Computed values

When CuMn2(PO4)3 in P-1 (at 300 K) is calculated with r²SCAN+U, the κL along a in a single 100 nm grain is 1.7 W/(m K), the κL along b in a single 100 nm grain is 1.8 W/(m K) and the intragrain lattice thermal conductivity along c for a grain size of 100 nm is 1.6 W/(m K).
When KCu2VS4 in Ama2 (evaluated at temperature T = 300 K) is calculated with DFT (r2SCAN), the κL along a in a single 100 nm grain is 0.34 W/(m K), the κL along b in a single 100 nm grain is 0.24 W/(m K) and the intragrain lattice thermal conductivity along c for a grain size of 100 nm is 0.65 W/(m K).